Simulation summary

r2SCAN predicts that Os2IrSi4 [I41/a] has a total spin moment of 0.00 μB per formula unit.

r2SCAN gives TiNb₂ON₄ [Cmcm, orthorhombic] a total spin moment of 0.00 μB per formula unit.

LDA (VWN) predicts that Y₂Mn₂AlSb [Amm2, orthorhombic] (remark: another spin order may be lower) has a total magnetic moment of 4.95 μB per formula unit.

vdW-DF-cx gives kyawthuite (BiSbO4) [C2/c] a magnetic moment of 0.00 μB per formula unit.

r2SCAN gives La₂Ag₂Sn₃ [Cmcm, orthorhombic] a magnetic moment per formula unit of 0.00 μB.

r2SCAN predicts that NdZn₃V₄O₁₂ [Im3̄, cubic] (remark: 4f moments left out; the magnetic order is undecided) has a magnetic moment of 5.0 μB/formula unit.

PBE predicts that La5Mg3 [Cmmm] has a net magnetic moment of 0.00 μB/formula unit.

PBEsol predicts that Sc3SiB6 [Pmma] has a total magnetization per formula unit of 0.00 μ_B.

PBEsol+U+SOC gives NaGdRuH6 [F-43m] (remark: another spin order may be lower) a magnetic moment of 6.95 μB per formula unit.

r2SCAN gives Co₄H [Ibam, orthorhombic] a magnetic moment of 7.0 μB per formula unit.

r2SCAN+U+rVV10 gives Tl₄VBr₇ [C2/m, monoclinic] a total magnetization per formula unit of 0.00 μ_B.

PBE+D3(BJ) predicts that WMo₂VSe₈ [P6̄m2, hexagonal] (remark: another spin order may be lower) has a magnetic moment of 0.84 μB per formula unit.

r2SCAN+rVV10 gives YAuTe₂ [Pmn2₁, orthorhombic] a magnetic moment per formula unit of 0.00 μB.

HSE06 predicts that MgZnS₂ [Pna2₁, orthorhombic] has a total magnetization of 0.00 μB per formula unit.

PBEsol predicts that CoNiAg [P3m1, trigonal] (remark: another spin order may be lower) has a total magnetic moment of 2.30 μB per formula unit.

r2SCAN+rVV10 gives La₂Pd₂S₅ [P4₂/m, tetragonal] a magnetic moment per formula unit of 0.00 μB.